DFT results

monoclinic NdB3O6(10-1) on top of cubic GaAs(100) by r2SCAN+rVV10 with HSE06 band edges (remark: 4f levels left out) => valence offset (film less substrate) -3.72 eV, conduction offset (film less substrate) 2.42 eV
hexagonal InGaO3(0001) on top of monoclinic ScAl3N4(010) [wurtzite (11-20)] by r2SCAN+rVV10 with HSE06 band edges => valence offset (film less substrate) -1.75 eV, conduction offset (film less substrate) -3.49 eV
F-43m AlAs(110) on F-43m GaAs(110) by r2SCAN+rVV10 with HSE06 band edges => valence offset (film less substrate) -0.64 eV; vs experiment: the interface of GaAs with AlAs: valence band offset = 0.44 eV (GaAs's edge is the higher, 300 K)
I-42d ZnGeP2(100) on P2/c YTaO4(001) by r2SCAN+rVV10 with HSE06 band edges => valence offset (film less substrate) 3.93 eV, conduction offset (film less substrate) 0.16 eV